## BeTe (F-43m)
GGA-PBEsol results
cell volume V: 176.0 Å³
number of formula units Z: 4
volume per atom: 22.01 Å³

## Al4Ga2PN5 (C2, monoclinic)
GGA-PBEsol results
cell volume V (Z = 2): 241.3 Å³